DFT results

- ThB12 (space group Fm-3m): r2SCAN unit-cell volume 438.9 Å³, number of atoms in the cell 52
- CdHg3Zn4Se8 (space group P3m1): PBEsol cell volume 406.4 Å³, number of formula units Z 1